TaWV2S8 in Pmm2; HSE06+D3(BJ); density of states within about 0.4 eV of the Fermi level 0.102 states/eV per atom; spin polarisation near the Fermi level -6.96 %; largest spin moment on one atom 1.364 μB
K2Be2SnF8 in R-3m; DFT (r2SCAN); electron density of states mass 3.1 m_e; effective density of conduction states at 300 K 1.3e+20 per cm³; distance to the next conduction band 0.81 eV; hole mass 4.9 m_e; hole density of states mass 14 m_e; effective density of valence states at 300 K 1.3e+21 per cm³
TiV2S6 in C2/m; r2SCAN+rVV10; site moments (Ti) 0.08 μB; site moments (V) 1.04 μB
Ca2IrSi2 in P4/mbm; DFT (r2SCAN); interband ε2 (3 eV) 14; interband ε2 (5 eV) 8.6
AlPO4 in C2; DFT (r2SCAN) (remark: signs depend on the cell's orientation); ions' part of the Pockels coefficient (r12) 0.06 pm/V; ions' part of the Pockels coefficient (r32) 0.09 pm/V; ions' part of the Pockels coefficient (r22) 0.00 pm/V; ions' part of the Pockels coefficient (r61) 0.00 pm/V; ions' part of the Pockels coefficient (r43) 0.01 pm/V; ions' part of the Pockels coefficient (r41) -0.03 pm/V
Rb2DyTmSe4 in P2/m; r2SCAN+rVV10 (remark: 4f levels left out); energy above hull 1 meV/atom; density 5.74 g/cm³
Ag3TeSe3Br in R3m; r2SCAN+rVV10; electron mass (in the ab plane) 0.23 m_e; electron mass (along c) 0.30 m_e
Ni3Zn2Ge in P-3m1; hybrid DFT (HSE06); calculated band gap 0.00 eV
Au2SbSe in Cm; DFT (r2SCAN); reflectance (450 nm) 46 %; reflectance (550 nm) 44 %; reflectance (633 nm) 43 %; reflectance (650 nm) 42 %
EuYGe2O7 in C2; DFT (r2SCAN); nearest neighbours (Ge–O) 1.75 Å; nearest neighbours (Y–O) 2.24 Å; nearest neighbours (Eu–O) 2.30 Å
RhPdZn2 in Fm-3m; DFT (r2SCAN); density 10.43 g/cm³; energy above competing phases 7 meV/atom; cohesive energy 3.68 eV/atom; states at Fermi level 0.24 per eV per atom
ErPdGa in Pnma; DFT-PBEsol; lattice constant a 6.849 Å; lattice constant b 4.394 Å; lattice constant c 7.561 Å; density 10.03 g/cm³; mean distance to the nearest neighbour 2.670 Å; shortest distance between two atoms 2.572 Å